DFT results

Q: What does r²SCAN give for D019 Ti3Ga [P63/mmc]?
A: The ΔE_hull is 0.0 meV atom⁻¹, the cohesion energy is 4.57 eV per atom, the density of states at the Fermi level is 0.60 per eV per atom, the unenhanced Sommerfeld coefficient γ is 5.68 mJ/(mol K²) and the mass density is 5.48 g cm⁻³.

Task: estimate the r²SCAN result for Ni2GaS3 [Cc, #9].
Answer: ΔE_hull 48 meV atom⁻¹, cohesion energy 4.07 eV per atom, density of states at the Fermi level 0.09 per eV per atom, unenhanced Sommerfeld coefficient γ 1.32 mJ/(mol K²) and mass density 4.43 g cm⁻³

Q: What does r²SCAN give for Ca3AgSi3 [C2/m, #12]?
A: The ΔE_hull is 0.0 meV atom⁻¹, the cohesion energy is 3.85 eV per atom, the density of states at the Fermi level is 0.21 per eV per atom, the unenhanced Sommerfeld coefficient γ is 3.43 mJ/(mol K²) and the mass density is 3.28 g cm⁻³.

Q: What does r²SCAN give for La4Pd12Zn [Im-3m]?
A: The ΔE_hull is 0.0 meV atom⁻¹, the cohesion energy is 4.75 eV per atom, the density of states at the Fermi level is 0.14 per eV per atom, the unenhanced Sommerfeld coefficient γ is 5.4 mJ/(mol K²) and the mass density is 9.96 g cm⁻³.

Q: What does r²SCAN give for NiIr5Ga6 [P2/m, #10]?
A: The ΔE_hull is 30 meV atom⁻¹, the cohesion energy is 5.19 eV per atom, the density of states at the Fermi level is 0.29 per eV per atom, the unenhanced Sommerfeld coefficient γ is 8.3 mJ/(mol K²), the mass density is 14.59 g cm⁻³ and the formation energy with SOC is -0.387 eV per atom.

Task: estimate the r2SCAN+rVV10 result for BiSb2Se4 [Cmcm, #63].
Answer: ΔE_hull 106 meV atom⁻¹, cohesion energy 2.93 eV per atom, density of states at the Fermi level 0.45 per eV per atom, unenhanced Sommerfeld coefficient γ 7.49 mJ/(mol K²), mass density 6.68 g cm⁻³ and formation energy with SOC -0.214 eV per atom

Q: What does r²SCAN give for Ca2ScInO [P4/mmm, #123]?
A: The ΔE_hull is 43 meV atom⁻¹, the cohesion energy is 4.23 eV per atom, the density of states at the Fermi level is 0.13 per eV per atom, the unenhanced Sommerfeld coefficient γ is 1.55 mJ/(mol K²) and the mass density is 4.09 g cm⁻³.

Task: estimate the r2SCAN+rVV10 result for TaPd2Te3 [P21/m, #11].
Answer: ΔE_hull 12 meV atom⁻¹, cohesion energy 4.55 eV per atom, density of states at the Fermi level 0.36 per eV per atom, unenhanced Sommerfeld coefficient γ 5.04 mJ/(mol K²), mass density 8.74 g cm⁻³ and formation energy with SOC -0.419 eV per atom